{"formula": "rock-salt calcium monotelluride", "sg": "Fm-3m", "xc": "B3LYP", "volume of the conventional unit cell (8 atoms) [Å³]": 270.1, "volume per atom [Å³]": 33.76}
{"formula": "Cd1 Mg3 Se2 Te2", "sg": "Pm", "xc": "PBEsol", "unit cell volume [Å³]": 240.3, "number of atoms in the cell": 8}